Calculated properties

## CGeSi6 [P3m1]
GFN1-xTB (tight binding) results
unit cell volume (Z = 1): 156.6 Å³
volume per atom: 19.58 Å³

## TaZn3 [I4/mmm]
MACE-MPA-0 (machine-learned potential) results
unit cell volume (16 atoms): 245.8 Å³

## I2Pb2S [P-4m2]
r2SCAN+rVV10 results
unit cell volume (Z = 1): 173.4 Å³
volume per atom: 34.68 Å³

## Al6AsNSb4 [P3m1]
PBE results
unit cell volume (12 atoms): 308.3 Å³

## Rb2Se4Zn3 [Ibam]
r2SCAN+rVV10 results
unit cell volume (36 atoms): 947.5 Å³

## SSc4SeTe4 [Cm]
optB88-vdW results
unit cell volume: 561.3 Å³
number of formula units Z: 2
volume per atom: 28.07 Å³

## NbCoRuSi2 [I-4m2]
HSE06 results
unit cell volume (Z = 2): 136.0 Å³
volume per atom: 13.60 Å³

## SiTe2 [Ibam]
r2SCAN+D3(BJ) results
unit cell volume (Z = 4): 416.3 Å³

## Br6In3Ti [P21/c]
r2SCAN+U+rVV10 results
unit cell volume: 628.4 Å³
number of formula units Z: 2

## protactinium oxytribromide [C2/m]
r2SCAN+rVV10 results
unit cell volume: 575.0 Å³
number of atoms in the cell: 20
volume per atom: 28.75 Å³

## BiDy2La5Ni2 [P4/mbm]
PBE results
unit cell volume (Z = 2): 603.4 Å³

## AlGaMg4Pd2 [P-62m]
r2SCAN results
unit cell volume: 429.2 Å³
number of formula units Z: 3

## CeO6Pu2 [P-3m1]
r2SCAN+U results
unit cell volume: 119.3 Å³
number of formula units Z: 1

## Mg4OTe7 [R3]
r2SCAN results
unit cell volume (hexagonal axes): 973.4 Å³
number of formula units Z: 3

## AlGa4Sb5 [Imm2]
PET-OMat-S (machine-learned potential) results
unit cell volume: 601.2 Å³
number of atoms in the cell: 20

## InSn2As [R3m]
r2SCAN+rVV10 results
unit cell volume (hexagonal axes): 379.4 Å³
number of atoms in the cell: 12

## CdYZn [P-62m]
r2SCAN results
unit cell volume (Z = 3): 196.4 Å³

## BrCl2RbSr [P4/mbm]
r2SCAN+rVV10 results
unit cell volume (Z = 2): 345.5 Å³

## GaVS2Se2 [Pm]
PBE+D3(BJ) results
unit cell volume: 116.7 Å³
number of formula units Z: 1
volume per atom: 19.46 Å³

## CaCoMgS4Sn [Pm]
r2SCAN results
unit cell volume (Z = 10): 1782 Å³
volume per atom: 22.28 Å³

## K3P2PuS8 [P21/c]
r2SCAN+rVV10 results
unit cell volume (56 atoms): 1418 Å³
volume per atom: 25.33 Å³

## antimony phosphide [Fm-3m]
r2SCAN results
unit cell volume (Z = 4): 175.7 Å³

## HfSe6Sn2 [R-3]
r2SCAN+D3(BJ) results
unit cell volume (hexagonal axes): 711.8 Å³
number of formula units Z: 3
volume per atom: 26.36 Å³

## CHfN3Ta3 [Pm-3m]
HSE03 results
unit cell volume: 87.12 Å³
number of atoms in the cell: 8